Simulation summary

With HISS+SOC, we obtain for ordered BeHg₀.₅Zn₀.₅Te₂ in P3m1, trigonal a Debye temperature ΘD from the average sound velocity of 237.9 K.
With PBEsol, we obtain for Al₂NiIr₂Zr₃Mg in Amm2, orthorhombic a Debye temperature ΘD from the average sound velocity of 349.3 K.
With PBEsol, we obtain for AlNiZnHf in F-43m, cubic a Debye temperature ΘD from the average sound velocity of 312.9 K.
With PBEsol, we obtain for Mg2AgGaSeS3 in Cm a Debye temperature ΘD from the average sound velocity of 266.2 K.